Calculated properties

Q: What does rSCAN give for orthorhombic TaMo3Au2 (Amm2) (remark: doubtful: it includes the strain energy of another functional's geometry)?
A: The heat of formation is 0.09 eV per atom.

Task: estimate the DFT-r2SCAN result for tetragonal Hf2MoSb (P4/mmm).
Answer: resistivity × MFP, worst axis 16.9 ×10⁻¹⁶ Ω m² and spin polarization P of the electric current 1 %

Task: estimate the r2SCAN+U result for VO (Pmmn).
Answer: convex hull distance ΔE_hull 0.0 meV/atom and density 5.55 g/cm3
Experiment gives VO (rock-salt, Fm-3m) a density of 5.758 g/cm³ (287 K).

Task: estimate the OFR2 result for trigonal In3Ag2Co2Sb3 (P3m1) (at a pressure of 8 GPa).
Answer: average volume per atom 19.2 Å³/atom

Q: What does DFT-r2SCAN give for Al4SiC4 (P63mc) (+1.5% uniaxial strain along [11-20])?
A: The lowest optical phonon frequency at Γ (imaginary shown as negative) is 84.70 1/cm, the ε_∞ (isotropic average) is 7.169 and the polarization-averaged long-wavelength refractive index is 2.678.

Task: estimate the r2SCAN+U result for orthorhombic Sr2YMnO5 (Cmc21).
Answer: effective mass of electrons 3.40 mₑ

Task: estimate the DFT-r2SCAN result for Ni2Pt6Ga (C2/m).
Answer: shear modulus of elasticity 78.3 GPa, Young's modulus E 211 GPa, Poisson coefficient 0.34, density 17.6 g/cm3, bulk modulus −V(∂P/∂V) 226 GPa and universal elastic anisotropy (A_U) 0.51

Task: estimate the DFT-HSE06 result for Cl on O's site in gamma-Ca2SiO4 (Pnma) (site 8d at 0.16 0.56 0.3).
Answer: E(1-/1+) - E_VBM 4.95 eV and E_CBM - E(1-/1+) 0.99 eV